Q: What does rev-vdW-DF2 give for CaTa2N4 [R-3m]?
A: The unit-cell volume (hexagonal axes, 21 atoms) is 295.5 Å³.

Q: What does PET-OMat-S (machine-learned potential) give for Pt$_{2}$P [Fm$\bar{3}$m]?
A: The unit cell volume (Z = 4) is 191.1 Å³.

Task: estimate the r²SCAN+rVV10 result for Li$_{2}$CdSnSe$_{4}$ [I$\bar{4}$2m].
Answer: volume of the conventional unit cell (Z = 2) 411.0 Å³

Task: estimate the DFT-r2SCAN result for Hf2CTe [P63/mmc].
Answer: volume of the unit cell (8 atoms) 140.5 Å³

Task: estimate the DFT-HSE06 result for ZnY$_{2}$ScN [P4/mmm].
Answer: conventional cell volume (5 atoms) 100.7 Å³

Q: What does DFT-HSE06 give for Ag$_{2}$MnSbS$_{4}$ [I$\bar{4}$2m]?
A: The unit-cell volume is 392.3 Å³ and the number of formula units Z is 2.

Q: What does r²SCAN+D3(BJ) give for HfSnSe$_{4}$ [Cm]?
A: The unit cell volume (Z = 2) is 311.9 Å³ and the volume per atom is 25.99 Å³.

Task: estimate the PET-OMat-S (machine-learned potential) result for FePd$_{3}$B$_{4}$ [Pm].
Answer: unit cell volume (Z = 1) 79.92 Å³

Q: What does DFT-PBEsol give for TaSiC$_{2}$ [R3m]?
A: The unit-cell volume (hexagonal axes, Z = 3) is 146.0 Å³.

Q: What does DFT-r2SCAN give for Li10PbSi2O10 [C2/m]?
A: The volume of the unit cell (Z = 4) is 906.2 Å³.

Task: estimate the r²SCAN+rVV10 result for SrCaTi$_{2}$O$_{6}$ [Cmcm].
Answer: unit cell volume 458.8 Å³ and number of formula units Z 4

Q: What does PET-OMAD-S (machine-learned potential) give for SrAu$_{2}$AgGe [Imm2]?
A: The volume of the unit cell (10 atoms) is 214.8 Å³.

Task: estimate the PET-MAD-S 1.6 (machine-learned potential) result for Nb$_{4}$As$_{3}$N [C2].
Answer: cell volume (16 atoms) 256.8 Å³ and volume per atom 16.05 Å³

Q: What does r²SCAN+D4 give for C$_{10}$H$_{10}$Br$_{6}$IN$_{2}$P [C2/m]?
A: The unit-cell volume (60 atoms) is 969.3 Å³ and the volume per atom is 16.16 Å³.

Q: What does DFT-r2SCAN give for ordered Zr$_{0.25}$Ti$_{0.75}$N [Cmmm]?
A: The cell volume is 328.5 Å³ and the number of atoms in the cell is 32.

Task: estimate the SevenNet-0 (machine-learned potential) result for AgCrS2 [R3m].
Answer: unit cell volume (hexagonal axes) 222.5 Å³ and number of atoms in the cell 12

Task: estimate the DFT-r2SCAN result for MgZr$_{3}$N$_{4}$ [I4/mmm].
Answer: cell volume (Z = 2) 186.7 Å³

Q: What does DFT-PBEsol give for Li$_{2}$SiO$_{3}$ [Cmc2$_{1}$]?
A: The volume of the conventional unit cell is 235.8 Å³ and the number of formula units Z is 4.

Q: What does rev-vdW-DF2 give for CdSn$_{23}$O$_{36}$ [P1]?
A: The unit-cell volume is 1033 Å³ and the number of atoms in the cell is 60.

Task: estimate the DFT-r2SCAN result for Mg2PdP [Fm-3m].
Answer: volume of the conventional unit cell 261.8 Å³ and number of atoms in the cell 16

Q: What does rev-vdW-DF2 give for MoSbBr [P$\bar{6}$m2]?
A: The unit cell volume is 134.7 Å³ and the number of atoms in the cell is 6.

Q: What does DFT-r2SCAN give for TaO(AsO$_{4}$) [C2]?
A: The unit cell volume is 173.7 Å³, the number of formula units Z is 2 and the volume per atom is 12.41 Å³.

Task: estimate the r²SCAN+rVV10 result for TlBiGe3Te5 [R3m].
Answer: cell volume (hexagonal axes) 891.3 Å³, number of atoms in the cell 30 and volume per atom 29.71 Å³

Task: estimate the DFT-PBEsol result for Zn$_{3}$Cd$_{2}$HgTe$_{6}$ [P3m1].
Answer: unit-cell volume (Z = 1) 372.1 Å³ and volume per atom 31.01 Å³

Task: estimate the optB88-vdW result for TaWSe$_{4}$ [P$\bar{6}$m2].
Answer: conventional cell volume 133.5 Å³ and number of atoms in the cell 6

Q: What does DFT-r2SCAN give for Fe$_{3}$Ga [Pm$\bar{3}$n]?
A: The conventional cell volume is 98.64 Å³ and the number of formula units Z is 2.

Q: What does DFT-PBEsol give for c-BN?
A: The unit cell volume is 46.95 Å³ and the number of formula units Z is 4.

Q: What does DFT-PBEsol give for SmSb2O4Br [P4/mmm, tetragonal]?
A: The unit-cell volume (Z = 1) is 129.7 Å³ and the volume per atom is 16.21 Å³.

Task: estimate the r²SCAN+D3(BJ) result for InAl2S3 [C2/m].
Answer: volume of the conventional unit cell (Z = 4) 566.8 Å³

Q: What does DFT-PBE give for Ho$_{3}$Co$_{3}$As$_{5}$ [C2/m]?
A: The cell volume is 814.9 Å³ and the number of atoms in the cell is 44.

Q: What does r²SCAN+rVV10 give for AgCuSe [Pnma]?
A: The cell volume is 223.1 Å³ and the number of atoms in the cell is 12.

Task: estimate the DFT-PBEsol result for MgS [P4$_{2}$/mnm].
Answer: unit cell volume (Z = 4) 188.1 Å³